First-principles data

BaV2O6 (C222, #21) was studied in DFT (r2SCAN), where its conventional cell volume equals 851.6 Å³ and its number of atoms in the cell equals 54. Within PET-OMat-S (machine-learned potential), Mg2Cu5O7 (Imm2, #44) (remark: doubtful: it relaxed to a cell whose proportions differ from the given one's by over 8%) is found to have a cell volume V of 330.2 Å³ and a number of atoms in the cell of 28. Within hybrid DFT (HSE06), Hf2GaN (P63/mmc, #194) is found to have a conventional cell volume of 123.4 Å³, a number of atoms in the cell of 8 and a volume per atom of 15.43 Å³. delafossite CuScO2 (R-3m) was studied in DFT-PBEsol, where its unit-cell volume (hexagonal axes, 12 atoms) equals 150.3 Å³. Within r2SCAN+rVV10, Sc2MnAlBi (P21, #4) is found to have a volume of the conventional unit cell of 1740 Å³ and a number of formula units Z of 16. Within TM, Lu2O2S (P-3m1, #164) is found to have a unit cell volume of 76.80 Å³ and a number of formula units Z of 1. WCo5 (Cmmm, #65) was studied in DFT-PBEsol, where its unit cell volume (12 atoms) equals 130.8 Å³. Within PET-OMat-S+D3(BJ) (machine-learned potential), Cs2AgSb (Cmcm, #63) is found to have a cell volume V (Z = 4) of 656.1 Å³. Li2Yb8O9 (R-3m, #166) was studied in DFT (r2SCAN), where its cell volume (hexagonal axes, 57 atoms) equals 727.9 Å³. Within DFT-PBEsol, Sn2SSe (R-3m, #166) is found to have a volume of the conventional unit cell (hexagonal axes) of 298.9 Å³ and a number of atoms in the cell of 12. Sr2MgZnSb2F2 (P-4m2, #115) was studied in DFT (r2SCAN), where its unit-cell volume (8 atoms) equals 180.9 Å³. RbTaCl6 (F-43m, #216) was studied in r2SCAN+rVV10, where its unit cell volume (32 atoms) equals 964.8 Å³. Ce2AsO2 (P-3m1, #164) was studied in DFT (r2SCAN), where its cell volume (5 atoms) equals 94.70 Å³ and its volume per atom equals 18.94 Å³. Pb2FeVO6 (Amm2) was studied in r2SCAN+U, where its cell volume equals 254.8 Å³ and its number of formula units Z equals 2. Within PET-MAD-S 1.6 (machine-learned potential), SnGe3 (R3m, #160) is found to have a cell volume V (hexagonal axes, 12 atoms) of 313.5 Å³ and a volume per atom of 26.13 Å³. ScAlAs2 (R3m) was studied in DFT-PBE, where its volume of the unit cell (hexagonal axes, Z = 3) equals 313.2 Å³. Cu2ZnHfS4 (I-42m) was studied in PBEsol+U, where its cell volume (16 atoms) equals 304.8 Å³. Within rev-vdW-DF2, Ca3Ag2Sn2As4 (P-3m1, #164) is found to have a cell volume of 276.5 Å³, a number of atoms in the cell of 11 and a volume per atom of 25.13 Å³. Ag2BaSiS4 (I-42m, #121) was studied in DFT (r2SCAN), where its unit cell volume equals 369.3 Å³, its number of atoms in the cell equals 16 and its volume per atom equals 23.08 Å³. PbSe (R3m, #160) was studied in N12, where its volume of the unit cell (hexagonal axes) equals 637.8 Å³, its number of atoms in the cell equals 18 and its volume per atom equals 35.43 Å³. ferroselite (FeSe2) was studied in B3LYP, where its unit cell volume equals 106.0 Å³ and its number of formula units Z equals 2. ZnSnO3 (R32) was studied in MACE-MPA-0 (machine-learned potential), where its conventional cell volume (hexagonal axes, 30 atoms) equals 355.3 Å³. GeO2 (P2/m, #10) was studied in DFT (r2SCAN), where its volume of the conventional unit cell (Z = 25) equals 729.0 Å³. Within DFT-PBEsol, Sr2AlNbO6 (C2/m, #12) is found to have a volume of the unit cell of 234.0 Å³, a number of atoms in the cell of 20 and a volume per atom of 11.70 Å³.